BiLuSr₂O₆ (space group P2₁/c, no. 14), temperature: 300, mass of: Sr, mass: 138.9 | Boltzmann equation in r2SCAN, with Sr's mass set to 138.9 | mean lattice thermal conductivity at 300 K by the Boltzmann equation in r2SCAN, with one element's mass changed: 3.79 W/(m K) | lattice thermal conductivity in its best direction at 300 K by the Boltzmann equation in r2SCAN, with one element's mass changed: 3.95 W/(m K) | lattice thermal conductivity in its worst direction at 300 K by the Boltzmann equation in r2SCAN, with one element's mass changed: 3.66 W/(m K) | ratio of the best direction's lattice thermal conductivity to the worst's at 300 K by the Boltzmann equation in r2SCAN, with one element's mass changed: 1.08 | mean lattice thermal conductivity with one isotope of each element at 300 K by the Boltzmann equation in r2SCAN, with one element's mass changed: 3.80 W/(m K) | mean width of the phonons, as a share of their frequency, at 300 K by the Boltzmann equation in r2SCAN, with one element's mass changed: 3.11 %